Q: What does HSE06 hybrid DFT give for WCrInScO₈ (P3m1, No. 156)?
A: The cell volume (12 atoms) is 215.1 Å³.

Q: What does r2SCAN meta-GGA give for CdPb₃Te₄ (Imma, No. 74)?
A: The volume of the conventional unit cell is 1066 Å³, the number of atoms in the cell is 32 and the volume per atom is 33.31 Å³.

Task: estimate the r2SCAN+rVV10 result for BaNiN (P42/mmc).
Answer: unit-cell volume (6 atoms) 109.9 Å³

Q: What does r2SCAN meta-GGA give for Hf₂PbBaO₆ (Imm2, No. 44)?
A: The unit cell volume is 286.3 Å³, the number of atoms in the cell is 20 and the volume per atom is 14.31 Å³.

Q: What does PET-OMat-S (machine-learned potential) give for CoIn (Pm3̄m, No. 221)?
A: The volume of the unit cell (2 atoms) is 30.51 Å³.

Task: estimate the SevenNet-l3i5 (machine-learned potential) result for Hf3ZrC2 (Pm).
Answer: unit cell volume 102.8 Å³, number of atoms in the cell 6 and volume per atom 17.14 Å³

Task: estimate the r2SCAN meta-GGA result for Ag₂LuLiP₂ (P3̄m1, No. 164).
Answer: volume of the conventional unit cell (6 atoms) 102.7 Å³

Task: estimate the r2SCAN meta-GGA result for Ag2InSbSe4 (Cmme).
Answer: unit cell volume (32 atoms) 741.5 Å³

Q: What does r2SCAN+U give for CoZn₂Rb₃F₉ (P3̄m1, No. 164)?
A: The unit cell volume (Z = 1) is 208.8 Å³.

Q: What does GGA-PBE give for Ni₂PI (P6̄m2, No. 187)?
A: The unit cell volume is 68.30 Å³ and the number of atoms in the cell is 4.

Q: What does r2SCAN meta-GGA give for AcB₂C₂ (P4/mbm, No. 127)?
A: The unit cell volume (Z = 2) is 124.7 Å³.

Q: What does GGA-PBEsol give for Ga₂AgMg₆ (P6̄2m, No. 189)?
A: The cell volume is 175.9 Å³ and the number of formula units Z is 1.

Task: estimate the r2SCAN+U+rVV10 result for SnMn₅Br₁₂ (C2/m, No. 12).
Answer: unit cell volume (36 atoms) 1009 Å³

Task: estimate the r2SCAN meta-GGA result for Ta₃B₂ (P4/mbm, No. 127).
Answer: unit cell volume (10 atoms) 125.6 Å³

Q: What does GGA-PBE give for ScTiN2 (P4/mmm)?
A: The cell volume V is 41.88 Å³, the number of formula units Z is 1 and the volume per atom is 10.47 Å³.

Task: estimate the r2SCAN meta-GGA result for NiK₂As₂ (Cmcm, No. 63).
Answer: volume of the unit cell 551.0 Å³ and number of formula units Z 4

Task: estimate the MS2 result for Ag₂Ti (P6/mmm, No. 191).
Answer: unit cell volume (Z = 1) 49.91 Å³ and volume per atom 16.64 Å³

Q: What does GGA-PBE give for AcIr2Al3 (P6/mmm)?
A: The volume of the conventional unit cell (6 atoms) is 114.6 Å³ and the volume per atom is 19.10 Å³.

Q: What does GGA-PBEsol give for Au₄SrBaO₄ (I4̄m2, No. 119)?
A: The conventional cell volume (20 atoms) is 356.8 Å³ and the volume per atom is 17.84 Å³.

Q: What does r2SCAN+rVV10 give for SrAlBi (Pnma)?
A: The conventional cell volume (12 atoms) is 380.9 Å³ and the volume per atom is 31.74 Å³.

Task: estimate the MACE-MPA-0 (machine-learned potential) result for Ir2CdGa (P4/mmm) (remark: doubtful: it relaxed to a cell whose proportions differ from the given one's by over 8%).
Answer: unit cell volume 62.59 Å³ and number of formula units Z 1

Task: estimate the SevenNet-0 (machine-learned potential) result for ZrBiLaCaO₆ (R3, No. 146).
Answer: cell volume V (hexagonal axes) 465.3 Å³ and number of formula units Z 3

Q: What does r2SCAN+rVV10 give for In4SnSe8 (R3m)?
A: The cell volume (hexagonal axes) is 1047 Å³ and the number of formula units Z is 3.

Task: estimate the HSE06 hybrid DFT result for CoSi₂ (I4/mcm, No. 140).
Answer: volume of the conventional unit cell 140.2 Å³, number of formula units Z 4 and volume per atom 11.68 Å³

Task: estimate the SCAN result for RbF (Fm3̄m, No. 225).
Answer: volume of the unit cell 176.7 Å³ and number of formula units Z 4

Task: estimate the r2SCAN0 result for Fe₂B₂O₅ (P1̄, No. 2).
Answer: cell volume V 178.9 Å³ and number of formula units Z 2

Q: What does r2SCAN+rVV10 give for Rb₃I₂ (R3̄m, No. 166)?
A: The cell volume V (hexagonal axes, Z = 3) is 877.8 Å³.

Task: estimate the GGA-PBEsol result for GeSi₃O₈ (C2, No. 5).
Answer: unit cell volume (24 atoms) 354.6 Å³

Task: estimate the PBE+D3(BJ) result for SnZrSe₄ (P2/m, No. 10).
Answer: unit-cell volume (6 atoms) 151.2 Å³

Q: What does GGA-PBEsol give for TlGaInSb₃ (Imm2, No. 44)?
A: The unit cell volume is 398.3 Å³ and the number of formula units Z is 2.

Task: estimate the SevenNet-l3i5 (machine-learned potential) result for CoMoNbTi (F4̄3m, No. 216).
Answer: volume of the unit cell 243.6 Å³, number of atoms in the cell 16 and volume per atom 15.23 Å³

Q: What does r2SCAN meta-GGA give for Zn₂MgO₃ (P31m, No. 157)?
A: The unit cell volume (12 atoms) is 141.7 Å³.